First-principles data

At the r²SCAN+rVV10 level, monoclinic GaAgBa<sub>2</sub>S<sub>4</sub> [P2<sub>1</sub>/c, No. 14] shows a formation energy of -1.59 eV/atom.
At the r2SCAN level, Er2Mg [I4/mmm] shows a magnetic moment at the erbium sites with 4f moments omitted of 0.27 Bohr magnetons.
According to r2SCAN, rhombohedral RbBO<sub>2</sub> (rubidium metaborate) [R-3c, No. 167] has an rms displacement of Rb along c at 298 K of 0.151 Å, an rms displacement of Rb perpendicular to c at 298 K of 0.134 Å, an rms displacement of B along c at 298 K of 0.151 Å, an rms displacement of B perpendicular to c at 298 K of 0.107 Å, an rms displacement of O along c at 298 K of 0.189 Å and an rms displacement of O perpendicular to c at 298 K of 0.113 Å.
According to r2SCAN, rhombohedral Sr<sub>3</sub>Y(BO<sub>3</sub>)<sub>3</sub> (BOYS) [R-3, No. 148] has a K<sub>0</sub> of 60 GPa.
According to r²SCAN+rVV10, Y5SnSe4 [I4/m] has a N(E<sub>F</sub>) of 0.39 per eV per atom.
At the HSE06 level, cubic Ga<sub>6</sub>Ba<sub>4</sub>O<sub>12</sub>S [I-43m, No. 217] shows a computed band gap of 3.48 eV.
At the MACE-MPA-0 (machine-learned potential) level, BaY2Se3 [P-3m1] (on the lattice of BaLa2Se3) (remark: without LO-TO splitting) shows a maximum zone-center phonon frequency (no LO-TO splitting) of 150 cm^-1.
At the r2SCAN level, half-Heusler TiCoSb [F-43m] shows an average volume per atom of 16.7 Å^3/atom.
At the WC level, trigonal Yb<sub>2</sub>H<sub>3</sub>Br [P-3m1, No. 164] (at the lattice parameters of Eu<sub>2</sub>H<sub>3</sub>Br) (remark: doubtful: the gap is so narrow that the bands may be crossed or inverted) shows a computed minimum direct energy gap of 0.332 eV.
At the r2SCAN level, NbSbO4 [Pna21] shows an n-type DOS effective mass of 8.8 m₀, a conduction-band effective DOS at 300 K of 6.6e+20 cm^-3, an energy difference between the first and second conduction bands of 0.00 eV, an effective mass of holes of 2.9 m₀, a valence band DOS mass of 5.6 m₀ and a N<sub>v</sub> at 300 K of 3.4e+20 cm^-3.
According to r²SCAN+rVV10, Cs4NpBr7 [C2/m] has a hole eff. mass (b direction) of 1.4 m₀.
According to r2SCAN, orthorhombic Zn<sub>3</sub>AuAg<sub>2</sub> [Fmmm, No. 69] has a spectral reflectance R(λ) at 450 nm of 67 %, a spectral reflectance R(λ) at 550 nm of 74 %, a spectral reflectance R(λ) at 633 nm of 80 % and a spectral reflectance R(λ) at 650 nm of 81 %.
At the HSE06 level, a neutral In-on-Ga antisite (site 1 of 2) in InGaAlSb3 [Pm] (48-atom cell) shows a computed widest gap in the density of states around E<sub>F</sub> of 0.872 eV and a computed energy gap between occupied and unoccupied states of 0.872 eV.
At the PBEsol level, rhombohedral Sc<sub>2</sub>Se<sub>3</sub> (scandium(III) selenide) [R-3c, No. 167] shows a formation energy of -1.68 eV/atom.
At the ensemble Monte Carlo (on r²SCAN's valleys corrected by HSE06, with an input set by hand) level, monoclinic OsAsP [P2/m, No. 10] (bands: hse06, direction: fastest, kelvin: 300, field: 100, length: 50, mass: 0.24) (remark: with an input chosen by hand) shows an electron mobility parallel to the electric field (Monte Carlo) of 420 cm2/V·s.
At the r²SCAN+rVV10 level, rhombohedral C<sub>24</sub>H<sub>31</sub>BN<sub>9</sub>Tl [R3m, No. 160] shows a formation energy relative to the convex hull of 193 meV per atom, a cohesive energy of 4.75 eV/atom, a mass density of 1.72 g/cm^3 and a heat of formation with spin-orbit effects included of -0.058 eV/atom.